First-principles data

orthorhombic Ti$_{6}$ZrHfGe$_{4}$ (Amm2, orthorhombic) by r²SCAN => cell volume V 410.0 Å³, number of formula units Z 2